Computed values

formula	symmetry	case	theory	remark	result
Li7UO6	R3	-	r2SCAN+U	-	convex hull distance ΔE_hull 19 meV/atom; crystallographic density Dx 4.47 g/cm3
LaRh2B2	I4/mmm	-	DFT-r2SCAN	-	plasma frequency ωp 4.16 eV; √⟨v_F²⟩ 5.84 ×10⁵ m/s; ρλ 17.2 ×10⁻¹⁶ Ω m²; lowest free-carrier plasma energy 3.71 eV; maximum plasma frequency 4.94 eV; best-axis ρλ 11.6 ×10⁻¹⁶ Ω m²
PtAg6Au	P4/mmm	-	DFT-r2SCAN	-	small-sphere absorption in water over the 400–700 nm range 31 μm²/μm³; small-sphere absorption in water over the 700–1350 nm range 2.4 μm²/μm³
Ti2NbRu6Al3	C2/m	neutral V_Al defect (site 2 of 2), 24-atom supercell	WC	-	near-Fermi-level density of states (DOS, window half-width ≈ 0.4 eV) 0.804 states/eV per atom
Ba3Cr2O6	R-3c	-	r2SCAN+U	-	m* of holes parallel to the (001) plane 28 m_0; hole effective mass along c 3.6 m_0
BiAs3Se6 (010) surface	P2_1/m	slab thickness = 7.7 Å	DFT-r2SCAN	-	surface ionization potential (IP) 5.44 eV
Y2Rh5Zn2Sb	P4/mbm	-	DFT-r2SCAN	-	Sb 5s electron count per atom (filled states) 1.5; centroid of the occupied Sb 5s PDOS (EF = 0) -10.28 eV; Sb 5p electron count per atom (filled states) 3.3; centroid of the occupied Sb 5p PDOS (EF = 0) -4.02 eV
CuVO3	Cm	-	r2SCAN + spin-orbit coupling	-	VB spin splitting 52 meV; spin splitting of the conduction band 42 meV
BiSb3Te6	R3m	-	r2SCAN+rVV10	-	electron effective mass in the ab plane 0.15 m_0; electron effective mass along c 0.46 m_0
Y4Ga3Sn	Pmm2	-	DFT-r2SCAN	-	net magnetization 0.065 T; spin polarization ratio at the Fermi level 3 %
VNi5Ir6	Immm	-	DFT-r2SCAN	-	net magnetization 0.12 T; spin polarization ratio at the Fermi level -12 %
NiSb2O6	P4_2/mnm	at T = 300 K	r2SCAN+U	-	upper cut-off frequency enclosing 50% of the integrated spectral thermal conductivity κ(ω) 94 1/cm; upper cut-off frequency enclosing 90% of the integrated spectral thermal conductivity κ(ω) 199 1/cm
CaY3Al2	Pmma	-	DFT-r2SCAN	-	logarithmic volume derivative of the magnetic moment 1.12; bulk modulus 50.2 GPa
tantalum nitride (10-10) [P-62m]/hexagonal silicon nitride (10-10)	-	-	r2SCAN+rVV10 with HSE06 band edges	this method failed a lab check: a barrier's change between two metals on one substrate	barrier height ΦBn 2.77 eV; barrier height ΦBp 3.02 eV
rocksalt CsH	-	holes	HSE06 + spin-orbit coupling	-	Seebeck coefficient at 900 K and a carrier concentration of 1e+18 cm⁻³ 721 μV K⁻¹; Seebeck coefficient at 900 K and a carrier concentration of 1e+19 cm⁻³ 523 μV K⁻¹; Seebeck coefficient at 900 K and a carrier concentration of 1e+20 cm⁻³ 327 μV K⁻¹; Seebeck coefficient at 900 K and a carrier concentration of 1e+21 cm⁻³ 151 μV K⁻¹
YMn2GeSi (100) surface	I4mm	slab thickness = 3.9 Å	DFT-PBEsol	-	magnetic moment per atom 1.11 μ_B/atom
Cs2Pd3US6	Fmmm	-	r2SCAN+rVV10	-	Cs 5p electron count per atom (filled states) 6.0; normalized first moment of the occupied Cs 5p projected density of states about the VBM -8.63 eV; Pd 4d electron count per atom (filled states) 8.8; normalized first moment of the occupied Pd 4d projected density of states about the VBM -3.29 eV; U 6d electron count per atom (filled states) 2.5; U 5f electron count per atom (filled states) 2.8
D022 VPd3	I4/mmm	-	DFT-r2SCAN	-	V 3d electron count per atom (filled states) 3.7; centroid of the occupied V 3d PDOS (EF = 0) -1.82 eV; Pd 4d electron count per atom (filled states) 9.3; centroid of the occupied Pd 4d PDOS (EF = 0) -3.08 eV
LaAc3O3(O2)3	P-1	spin polarization neglected	DFT-HSE06	-	formation energy from the elements -2.65 eV per atom
ZnAl2Se3S	P1	holes	HSE06 + spin-orbit coupling	-	Seebeck coefficient at 600 K and a carrier concentration of 1e+18 cm⁻³ 735 μV K⁻¹; Seebeck coefficient at 600 K and a carrier concentration of 1e+19 cm⁻³ 537 μV K⁻¹; Seebeck coefficient at 600 K and a carrier concentration of 1e+20 cm⁻³ 342 μV K⁻¹; Seebeck coefficient at 600 K and a carrier concentration of 1e+21 cm⁻³ 161 μV K⁻¹
Zr4In5Al2	P2/m	-	DFT-r2SCAN	-	g(EF) 0.52 per eV per atom
SrMg30NiO32	P4/mmm	-	r2SCAN+U	-	magnetic moment per atom 0.00 μ_B/atom
TiMnSi	Pnma	-	DFT-r2SCAN	-	g(EF) 0.21 per eV per atom
SrMg2FeH8	P-3m1	at T = 300 K	DFT-r2SCAN	-	phonon thermal conductivity in the a direction inside one 100 nm grain 6.0 W/(m K); lattice contribution to the thermal conductivity along b within one grain of size 100 nm 6.0 W/(m K); lattice thermal conductivity κL of an individual 100 nm crystallite along the c axis 2.8 W/(m K)